Calculated properties

Calculations on Li$_3$CuMo$_2$O$_8$ (R3, rhombohedral) with r2SCAN+U yield a cell volume (hexagonal axes, Z = 9) of 1716 Å³.
With EAM (force field), we obtain for CoPtNi (P3m1) a cell volume of 36.64 Å³ and a number of atoms in the cell of 3.
Calculations on ordered AlTa$_{0.5}$Nb$_{0.5}$Se$_4$ (C2/m, monoclinic) with DFT (PBEsol) yield a cell volume (24 atoms) of 525.6 Å³.
Calculations on Ti$_2$Nb$_2$Ru (R-3m, rhombohedral) with r2SCAN meta-GGA yield a cell volume (hexagonal axes) of 246.4 Å³ and a number of atoms in the cell of 15.